Calculated properties

Calculations on Ta₆WMo₅ [Immm] with r2SCAN+rVV10 yield a volume of the unit cell (24 atoms) of 396.7 Å³.
With PBEsol, we obtain for MnCo₂Zn₃ [Cmmm] a unit cell volume of 143.8 Å³ and a number of atoms in the cell of 12.
With r2SCAN+rVV10, we obtain for Y₅NiSe₄ [I4/m] a cell volume of 470.9 Å³ and a number of formula units Z of 2.
With PET-OMat-S+D3(BJ) (machine-learned potential), we obtain for Mg₂TiO₄ [C2/m] a cell volume of 163.6 Å³ and a number of atoms in the cell of 14.
Calculations on SrIrCuO5 [C2/c] with MACE-MPA-0 (machine-learned potential) yield a unit-cell volume (32 atoms) of 423.5 Å³.
Calculations on Rh₂IrTe₆ [C2/m] with r2SCAN yield a unit cell volume of 434.3 Å³ and a number of formula units Z of 2.
With PBEsol, we obtain for Pt₂AuAl [P4/mmm] a unit-cell volume of 60.19 Å³ and a number of formula units Z of 1.
With r2SCAN+rVV10, we obtain for In₄Se₂S₃ [C2/m] a unit-cell volume (18 atoms) of 416.0 Å³ and a volume per atom of 23.11 Å³.
With r2SCAN, we obtain for CaGdAlO₄ [I4mm] a cell volume V (Z = 2) of 159.0 Å³.
Calculations on C₆H₁₂Bi₂O₈ [P1̄] with HSE06+D3 yield a volume of the conventional unit cell of 334.9 Å³, a number of atoms in the cell of 28 and a volume per atom of 11.96 Å³.
Calculations on CdSiP₂ [I4̄2d] with SCAN+rVV10 yield a cell volume V (Z = 4) of 335.1 Å³.
With HSE06, we obtain for RbAu [Fm3̄m] a conventional cell volume (Z = 4) of 364.4 Å³.
With r2SCAN, we obtain for Na₃Ag₃W₂O₆F₆ [R3̄] a unit-cell volume (hexagonal axes) of 809.4 Å³, a number of atoms in the cell of 60 and a volume per atom of 13.49 Å³.
With r2SCAN+rVV10, we obtain for Mn₂TaSe₆ [C2/m] a cell volume V of 395.1 Å³ and a number of atoms in the cell of 18.
Calculations on Pb₄EuSb₃O₁₃ [Cm] with r2SCAN yield a volume of the unit cell (42 atoms) of 624.1 Å³.
With PBEsol, we obtain for Pt₂Zn [Fd3̄m] a unit cell volume (Z = 8) of 395.3 Å³.
Calculations on Cr₂Mn [P3̄m1] with r2SCAN+rVV10 yield a cell volume V (Z = 1) of 40.77 Å³.
With PET-OMat-S (machine-learned potential), we obtain for CoNi2Si6 [P-3m1] a volume of the conventional unit cell of 117.5 Å³ and a number of atoms in the cell of 9.
With r2SCAN, we obtain for Ni₂PdIn₄ [R3̄m] a cell volume V (hexagonal axes) of 403.3 Å³ and a number of formula units Z of 3.
With PBEsol, we obtain for SrCa₃F₈ [Pm3̄m] a unit cell volume of 167.8 Å³, a number of formula units Z of 1 and a volume per atom of 13.98 Å³.
Calculations on ZnMoN₂ [P3̄m1] with r2SCAN yield a unit-cell volume (16 atoms) of 161.5 Å³ and a volume per atom of 10.09 Å³.
With RPBE, we obtain for CdAs2 [I4122] a volume of the unit cell (12 atoms) of 329.5 Å³.
With MACE-MPA-0 (machine-learned potential), we obtain for PtCoGeSi [P4mm] a volume of the conventional unit cell (4 atoms) of 55.37 Å³ and a volume per atom of 13.84 Å³.
Calculations on BaN₆ [P2₁/m] with PET-OMat-S (machine-learned potential) yield a unit-cell volume (Z = 2) of 237.4 Å³.